zircon (ZrSiO₄), Al incorporated on the Si sublattice paired with interstitial H (Al_{Si}–Hᵢ) by DFT-HSE06 => pair binding energy (positive if bound) for Al_{Si}× + Hᵢ• → (Al_{Si}–Hᵢ)• 0.41 eV, pair binding energy (positive if bound) for Al_{Si}′ + Hᵢ• → (Al_{Si}–Hᵢ)× 0.76 eV, pair binding energy (positive if bound) for Al_{Si}′ + Hᵢ′ → (Al_{Si}–Hᵢ)′′ -0.19 eV
α-quartz SiO2 (P3221), Zr on Si's site next to interstitial K by DFT-HSE06 => pair binding energy (positive if bound) for Fermi energy at the valence band edge 0.21 eV, pair binding energy (positive if bound) for Fermi energy at mid-gap 0.21 eV, pair binding energy (positive if bound) for neutral pair from neutral constituents 1.13 eV
bixbyite In2O3 (Ia-3), F on O's site next to a vacancy of In by DFT-HSE06 (remark: the host may rearrange around F_O–v_In(+2); the host may rearrange around v_In(+1)) => pair binding energy (positive if bound) for F_{O}• + Va_{In}• → (F_{O}–Va_{In})•• 0.60 eV
beta-trisilicon tetranitride (P6₃/m), C incorporated on the Si sublattice paired with C incorporated on the Si sublattice (C_{Si}–C_{Si}) by DFT-HSE06 (remark: C_Si–C_Si(-4) may not be converged) => pair binding energy (positive if bound) for C_{Si}′′ + C_{Si}′′ → (C_{Si}–C_{Si})′′′′ 1.40 eV
germanium, substitutional B atom paired with a substitutional In atom (B_{Ge}–In_{Ge}) by DFT-r2SCAN => pair binding energy (positive if bound) for B_{Ge}′ + In_{Ge}′ → (B_{Ge}–In_{Ge})′′ -0.13 eV
HfZrO4 (Pc), Al on Hf's site next to La on Hf's site, an ordered alloy by DFT-HSE06 (remark: the host may rearrange around Al_Hf–La_Hf(+2); the host may rearrange around Al_Hf(+1); the host may rearrange around La_Hf(+1)) => pair binding energy (positive if bound) for Al_{Hf}• + La_{Hf}• → (Al_{Hf}–La_{Hf})•• 1.35 eV
monoclinic hafnium dioxide (P2₁/c), Al incorporated on the Hf sublattice paired with Si incorporated on the Hf sublattice (Al_{Hf}–Si_{Hf}) by PBE0 (remark: the host may rearrange around Al_Hf–Si_Hf(+1)) => pair binding energy (positive if bound) for Al_{Hf}× + Si_{Hf}• → (Al_{Hf}–Si_{Hf})• 0.89 eV
4H-carborundum (P6₃mc), N incorporated on the C sublattice paired with N incorporated on the C sublattice (N_{C}–N_{C}) by DFT-HSE06 (remark: N_C–N_C(+1) may not be converged) => pair binding energy (positive if bound) for N_{C}• + N_{C}• + e⁻ → (N_{C}–N_{C})• -0.11 eV
zincblende GeSi, B incorporated on the Ge sublattice paired with interstitial F (B_{Ge}–Fᵢ), compositionally ordered alloy by DFT-r2SCAN (remark: B_Ge–F_i can rearrange into a lower defect; F_i can rearrange into a lower defect) => pair binding energy (positive if bound) for B_{Ge}′ + Fᵢ′ → (B_{Ge}–Fᵢ)′′ -0.29 eV
magnesia, B incorporated on the Mg sublattice paired with Ti incorporated on the Mg sublattice (B_{Mg}–Ti_{Mg}) by DFT-HSE06 (remark: B_Mg–Ti_Mg can rearrange into a lower defect) => pair binding energy (positive if bound) for Fermi energy at the valence band edge 0.08 eV, pair binding energy (positive if bound) for Fermi energy at mid-gap 0.12 eV, pair binding energy (positive if bound) for neutral pair from neutral constituents 0.16 eV
molybdenite (molybdenum(IV) sulfide) (P6₃/mmc), Cl incorporated on the S sublattice paired with Re incorporated on the Mo sublattice (Cl_{S}–Re_{Mo}) by DFT-r2SCAN (remark: the donor level of Re_Mo is probably too deep) => pair binding energy (positive if bound) for Cl_{S}• + Re_{Mo}• → (Cl_{S}–Re_{Mo})•• -0.68 eV, pair binding energy (positive if bound) for Cl_{S}× + Re_{Mo}• → (Cl_{S}–Re_{Mo})• 0.08 eV, pair binding energy (positive if bound) for Cl_{S}× + Re_{Mo}× → (Cl_{S}–Re_{Mo})× 0.50 eV
monoclinic gallia, Mg incorporated on the Ga sublattice paired with S incorporated on the O sublattice (Mg_{Ga}–S_{O}) by PBE0 (remark: S_O(+4) may not be converged; the host may rearrange around S_O(+4)) => pair binding energy (positive if bound) for Mg_{Ga}′ + S_{O}•••• → (Mg_{Ga}–S_{O})••• 1.99 eV